Computed values

compound, space group, theory, wavelength of the reflectance dip [nm], reflectivity at the dip wavelength [%]
Ag1 F6 Tl2, P42/mnm, r²SCAN, 400, 1
Fe4 Ni1 Ti5, P4/mmm, r²SCAN, 510, 51
Sr4AuN2, Cmcm, r2SCAN+rVV10, 530, 31
Sc2RhPd, Fm-3m, r²SCAN, 450, 28
Sr2Ir3PtSi4, P-4m2, r²SCAN, 480, 43
Ag5 Mg3, Cmmm, r²SCAN, 560, 65
Ca2 Cu1 Ni1 P2, P-6m2, r²SCAN, 720, 32
Ba2 Cu3 Ge4 Pd1, P-4m2, r²SCAN, 460, 32
As1 Cu1 La1, P63/mmc, r²SCAN, 420, 34
Cu4 La1, I4/mmm, r²SCAN, 460, 51
Ge3 La2 Li1 Pt4, P-4m2, r²SCAN, 410, 35
Ce2 H1 Rh6, Fm-3m, r²SCAN, 510, 37
Bi2 Pd1 Pt1 Sr1, P21/m, r2SCAN+rVV10, 480, 32
Ca1 Cu3 Ni4 O12, Im-3, r2SCAN+U, 520, 26
Cu1 Pd2 Zr3, P4/mmm, r²SCAN, 410, 28
La2MgPd3P4, P-4m2, r²SCAN, 670, 40
Al1 Au2 Sc1, P63/mmc, r²SCAN, 620, 42
SrAu2Sn, P63/mmc, r²SCAN, 470, 42
Ag2 Ba1 Ga2, I4/mmm, r²SCAN, 550, 58
Ca1 La1 Pd1 Si3, Fmmm, r²SCAN, 720, 43
Fe5 Ti1, Cmmm, r²SCAN, 410, 50
Y2Pd4InAl, P-3m1, r²SCAN, 500, 34
V5MoFe4, P4/mmm, r²SCAN, 670, 53
SrLaAu2, Fm-3m, r²SCAN, 420, 16
CuAuZn, I4mm, r²SCAN, 400, 40
In4 Mg1 Sr2 Zn3, P-4m2, r²SCAN, 520, 55
Co7Ru, Fm-3m, r²SCAN, 420, 57
Li1 Zn13, Fm-3c, r²SCAN, 580, 70
Mg1 Pd1 Ru1 Sc1, P4mm, r²SCAN, 480, 42
Ga2 Pd3 Y3, Cmcm, r²SCAN, 440, 37
KLi2Cu2As2, R-3m, r²SCAN, 700, 9
Ga2 Pt3 S2, R-3m, r²SCAN, 420, 35